Task: estimate the PBE+U result for Eu2Ni12Ga5 (space group R-3m).
Answer: volume of the conventional unit cell (hexagonal axes, 57 atoms) 794.6 Å³

Q: What does HSE06 hybrid DFT give for tetragonal CaLu₂N₈O₂₄ (space group I4̄)?
A: The unit cell volume (70 atoms) is 1372 Å³ and the volume per atom is 19.60 Å³.

Q: What does DFT (PBE) give for monoclinic NbRu₄Sc₂Si₄Ta (space group Pm)?
A: The unit cell volume is 184.8 Å³ and the number of atoms in the cell is 12.

Task: estimate the r2SCAN meta-GGA result for trigonal CNb₂ (space group P3̄m1).
Answer: cell volume V (3 atoms) 42.36 Å³